[r2SCAN+rVV10] Ge–Te glass (28 at.% Ge and 72 at.% Te) (remark: a learned potential made the glass; this method failed its lab check; its conductivities tend to be low): harmonic (Allen-Feldman) thermal conductivity at 600 K = 0.134 W/mK
[r2SCAN+rVV10] SiBZnOx glass (Si:B:Zn = 63:22:15) (remark: a learned potential made the glass; this method failed its lab check; its conductivities tend to be low): harmonic (Allen-Feldman) thermal conductivity at 600 K = 0.906 W/mK
[r2SCAN+rVV10] As–Se glass (18 at.% As and 82 at.% Se) (remark: a learned potential made the glass; this method failed its lab check; its conductivities tend to be low): harmonic (Allen-Feldman) thermal conductivity at 100 K = 0.129 W/mK, harmonic (Allen-Feldman) thermal conductivity at 150 K = 0.136 W/mK, harmonic (Allen-Feldman) thermal conductivity at 200 K = 0.139 W/mK, harmonic (Allen-Feldman) thermal conductivity at 250 K = 0.140 W/mK, harmonic (Allen-Feldman) thermal conductivity at 400 K = 0.142 W/mK, harmonic (Allen-Feldman) thermal conductivity at 500 K = 0.142 W/mK
[r2SCAN+rVV10] Ga–Ge–As–Se glass (29 at.% Ga, 11 at.% Ge, 21 at.% As and 39 at.% Se) (remark: a learned potential made the glass; this method failed its lab check; its conductivities tend to be low): harmonic (Allen-Feldman) thermal conductivity at 100 K = 0.199 W/mK, harmonic (Allen-Feldman) thermal conductivity at 150 K = 0.219 W/mK, harmonic (Allen-Feldman) thermal conductivity at 200 K = 0.227 W/mK, harmonic (Allen-Feldman) thermal conductivity at 250 K = 0.231 W/mK, harmonic (Allen-Feldman) thermal conductivity at 400 K = 0.236 W/mK, harmonic (Allen-Feldman) thermal conductivity at 500 K = 0.238 W/mK
[r2SCAN+rVV10] Sn-Ga-In-O glass (cation ratio Sn:Ga:In = 75:16:9) (remark: a learned potential made the glass; this method failed its lab check; its conductivities tend to be low): harmonic (Allen-Feldman) thermal conductivity at 100 K = 0.419 W/mK, harmonic (Allen-Feldman) thermal conductivity at 150 K = 0.559 W/mK, harmonic (Allen-Feldman) thermal conductivity at 200 K = 0.658 W/mK, harmonic (Allen-Feldman) thermal conductivity at 250 K = 0.727 W/mK, harmonic (Allen-Feldman) thermal conductivity at 400 K = 0.838 W/mK, harmonic (Allen-Feldman) thermal conductivity at 500 K = 0.872 W/mK